DFT results

Ba3ZrSb2O9 in P3m1 | r²SCAN | cell volume V 228.2 Å³ | number of formula units Z 1 | volume per atom 15.21 Å³
Ta2CSi in R-3m, #166 | PBEsol | cell volume V (hexagonal axes, 12 atoms) 166.0 Å³
α-PbF2 in Pnma | PBE | unit cell volume 202.6 Å³ | number of formula units Z 4
AgSn in P3m1, #156 | PET-OMAD-S (machine-learned potential) | unit-cell volume (4 atoms) 85.53 Å³
Pt3B2 in R-3c | r²SCAN | volume of the conventional unit cell (hexagonal axes) 368.4 Å³ | number of formula units Z 6 | volume per atom 12.28 Å³
ScTaO4 (scandium tantalate) in P21212, #18 | r²SCAN | unit cell volume (12 atoms) 141.0 Å³ | volume per atom 11.75 Å³
LaThW2B8 in Amm2 | PET-MAD-S 1.6 (machine-learned potential) | volume of the conventional unit cell 270.9 Å³ | number of atoms in the cell 24
Hf2RuN in Immm | LDA | volume of the unit cell 118.8 Å³ | number of atoms in the cell 8
CrNb4 in I4/m | PBEsol | conventional cell volume 162.2 Å³ | number of atoms in the cell 10
BaRu2O5Cl2 in C2, #5 | r²SCAN | cell volume V (Z = 2) 348.8 Å³ | volume per atom 17.44 Å³
NaLiCdTiO4 in I-4, #82 | CHGNet 0.3.0 (machine-learned potential) | unit cell volume (16 atoms) 224.4 Å³ | volume per atom 14.02 Å³
Ta4C2N in R-3m, #166 | PBEsol | volume of the conventional unit cell (hexagonal axes) 253.3 Å³ | number of atoms in the cell 21 | volume per atom 12.06 Å³
calcium metagermanate garnet | r²SCAN | unit cell volume 1938 Å³ | number of formula units Z 32
RuCo2Ni in P4/mmm, #123 | PBEsol | volume of the conventional unit cell (4 atoms) 44.40 Å³
IrCo2Al3 in P4/mmm | SevenNet-l3i5 (machine-learned potential) | volume of the unit cell (Z = 1) 73.79 Å³ | volume per atom 12.30 Å³
Ca3In3Ga8 in Immm, #71 | r²SCAN | cell volume 605.1 Å³ | number of formula units Z 2
Ti3O2N2 in Cmmm, #65 | r²SCAN | unit-cell volume (14 atoms) 144.6 Å³ | volume per atom 10.33 Å³
MnFe2Si in P4/mmm | r²SCAN | unit-cell volume (Z = 1) 47.13 Å³
V4WC4P in R-3m, #166 | mBEEF | unit-cell volume (hexagonal axes, Z = 3) 301.5 Å³ | volume per atom 10.05 Å³
GeSi5 in Imm2 | PET-MAD-S 1.6 (machine-learned potential) | unit cell volume (Z = 2) 246.6 Å³
SrGeSb in R3, #146 | PET-OMAD-S (machine-learned potential) | unit cell volume (hexagonal axes, Z = 12) 1086 Å³
Ba3V2O8 (barium orthovanadate) in R-3m, #166 | LAK | volume of the conventional unit cell (hexagonal axes, 39 atoms) 637.2 Å³ | volume per atom 16.34 Å³
cubic silver tantalate | SevenNet-l3i5 (machine-learned potential) | conventional cell volume (5 atoms) 63.95 Å³
Ga3AlAsP2Sb in Pmm2, #25 | PBEsol | volume of the conventional unit cell 181.7 Å³ | number of formula units Z 1